Computed values

| crystal | symmetry | theory | result |
|---|---|---|---|
| AgYS$_{2}$ | No. 160 | r²SCAN+rVV10 | cell volume (hexagonal axes, Z = 3) 280.3 Å³ |
| BiInBa$_{2}$ | No. 38 | PET-OMat-S (machine-learned potential) | unit cell volume (Z = 2) 338.9 Å³ |
| NbZr | No. 74 | r2SCAN | unit cell volume (8 atoms) 161.4 Å³ |
| CSi$_{3}$ | No. 156 | GFN1-xTB (tight binding) | cell volume V (4 atoms) 65.13 Å³; volume per atom 16.28 Å³ |